{"compound": "La2PtSn4", "space_group": "Amm2, #38", "method": "r2SCAN", "reflectance (450 nm) [%]": 46, "reflectance (550 nm) [%]": 51, "reflectance (633 nm) [%]": 53, "reflectance (650 nm) [%]": 53}